According to r2SCAN meta-GGA, TlPb2NpO8 [Cmmm] has a Np–O nearest-neighbor distance of 2.06 Å, a Tl–O nearest-neighbor distance of 2.15 Å and a Pb–O nearest-neighbor distance of 2.22 Å. According to r2SCAN+rVV10, PbSe (110) [Fm-3m] with a TiSi2 (010) [Fddd] overlayer has a shortest distance across the interface of 2.42 Å. According to r2SCAN meta-GGA, Sc3MoRu4 [P4/mmm] has a bare intraband plasma frequency ħω_p of 4.60 eV, a smallest eigenvalue of the unscreened plasma frequency tensor of 2.57 eV, a lowest plasmon excitation energy of 10.94 eV, a −ε1/ε2 at 633 nm of 0.06, a solar absorptance αs (opaque) of 40 % and a visible light transmittance of a 10 nm film of 20 %. According to r2SCAN meta-GGA, TbFe4Al9Si6 [P42/nmc] has a terbium 5d occupation number per atom of 2.6, a centre of gravity of the occupied Tb 5d states with respect to the Fermi energy of -3.26 eV, an iron 3d occupation number per atom of 7.2, a centre of gravity of the occupied Fe 3d states with respect to the Fermi energy of -1.72 eV, an aluminum 3p occupation number per atom of 2.1 and a centre of gravity of the occupied Al 3p states with respect to the Fermi energy of -4.38 eV. According to r2SCAN with HSE06 band edges, Ti vacancy in TiGeO4 [Cmmm] has a number of unpaired electrons per defect of charge +1 of 1, a number of unpaired electrons per defect of charge 0 of 0.00 and a number of unpaired electrons per defect of charge -4 of 0.00. At the r2SCAN meta-GGA level, Cu2Al3 [P-3m1] (+2% [11-20] uniaxial strain) shows a frequency of the lowest Γ-point optical mode (negative values denote imaginary frequencies) of 116.7 cm⁻¹. At the r2SCAN+rVV10 and r2SCAN level, AlAsO3 [R-3] shows a Fröhlich polaron constant α of conduction electrons of 2.29, an Eb (electron polaron) of 221 meV, a polaron mass for electrons of 2.3 mₑ, a hole polaron coupling constant (Froehlich alpha) of 2.09, a polaronic binding energy of a hole of 201 meV and a m* (hole polaron) of 1.8 mₑ. According to r2SCAN+U and HSE06, LaCrTeO6 [P-31c] has a static εr of 14. According to DFT-LDA, MgCdTe2 [P-4m2] has a volume per atom of 32 Å³ per atom. At the r2SCAN meta-GGA level, Sc7S8 [Fm-3m] shows a ΔEf of -2.2 eV atom⁻¹. At the HSE06 hybrid DFT level, a Si-on-vanadium substitution in Sr2VN3 [C2/c] (remark: further charges may be stable) shows a (1-/0) defect level above the top of the valence band of 0.55 eV and a (1-/0) defect level below the bottom of the conduction band of 1.99 eV. According to r2SCAN shifted to the HSE06 gap+SOC, K2PbP2O7 [P-1] has a principal index of refraction at λ = 589 nm with vibration direction 10° from c of 1.72, a refractive index at 589 nm for light polarized at 20° to a of 1.75 and a refractive index for 589 nm light polarised at an angle of 33° to the b-axis of 1.76. According to r2SCAN+rVV10 and r2SCAN, leiteite (ZnAs2O4) has an average LO phonon energy of 56 meV. According to r2SCAN+rVV10, ZnIn2S4 [R3m] has a pressure derivative of the band gap of 73.8 meV/GPa, a calculated volumetric deformation potential of the energy gap of -3.67 eV, a calculated hydrostatic deformation potential of the lowest direct gap (dE/d ln V) of -3.67 eV and a K of 49.6 GPa. At the r2SCAN meta-GGA level, SrCaYBiO6 [P-1] shows a phonon contribution to the Helmholtz free energy (T = 50 K) of 54 meV per atom, a phonon contribution to the Helmholtz free energy (T = 100 K) of 52 meV per atom, a phonon contribution to the Helmholtz free energy (T = 200 K) of 41 meV per atom, a phonon contribution to the Helmholtz free energy (T = 298 K) of 21 meV per atom, a phonon contribution to the Helmholtz free energy (T = 600 K) of -79 meV per atom and a phonon contribution to the Helmholtz free energy (T = 1000 K) of -269 meV per atom. At the r2SCAN+rVV10 level, La6AsSe5 [C2/m] shows a volume per atom of 28 Å³ per atom.